Computed values

Compound & Space group & Functional & Result \\
\hline
F$_{6}$Ga$_{2}$Np & P-3m1 & r2SCAN+rVV10 & unit cell volume (9 atoms) 178.5 Å³ \\
BeMg$_{15}$O$_{40}$W$_{8}$ & Cm & r2SCANh & unit cell volume 1503 Å³; number of formula units Z 2; volume per atom 11.74 Å³ \\
CoRh$_{3}$SbSc$_{3}$Te$_{3}$Zr & Cm & r2SCAN+rVV10 & unit cell volume 478.8 Å³; number of formula units Z 2 \\
CuGaO2 & P21 & DFT-r2SCAN & unit cell volume 190.6 Å³; number of formula units Z 4 \\
joséite-B (Bi$_{4}$STe$_{2}$) & - & vdW-DF-cx & unit cell volume (hexagonal axes, 21 atoms) 666.8 Å³ \\
Sr2CaMgO4 & Cmmm & rigid-ion Morse (force field) & unit cell volume (16 atoms) 235.2 Å³ \\
HfS$_{3}$SeZr & Cm & r2SCAN+D3(BJ) & unit cell volume 278.6 Å³; number of formula units Z 2 \\
Ag$_{2}$CuNiSn$_{2}$ & Immm & SevenNet-l3i5 (machine-learned potential) & unit cell volume (Z = 2) 221.0 Å³ \\
AsIn$_{3}$P$_{2}$ & P3m1 & DFT (LDA) & unit cell volume (6 atoms) 154.0 Å³ \\
BiGaS & C2/m & rev-vdW-DF2 & unit cell volume 323.8 Å³; number of formula units Z 4 \\
palladium monoselenide & P4$_{2}$/mbc & vdW-DF-cx & unit cell volume (Z = 24) 949.4 Å³ \\
Hf$_{2}$InNb & Cmmm & MS0 & unit cell volume (Z = 2) 163.4 Å³ \\
CuHfTi & P4/mmm & DFT-PBEsol & unit cell volume 98.77 Å³; number of atoms in the cell 6 \\
N$_{4}$TbTiV & Pna2$_{1}$ & DFT-r2SCAN & unit cell volume (Z = 4) 372.7 Å³ \\
Ac$_{2}$LuO$_{6}$Sc & P2$_{1}$/m & DFT-HSE06 & unit cell volume 292.4 Å³; number of formula units Z 2 \\
CsCl-type LuHg & Pm-3m & PET-OMAD-S (machine-learned potential) & unit cell volume 46.29 Å³; number of atoms in the cell 2 \\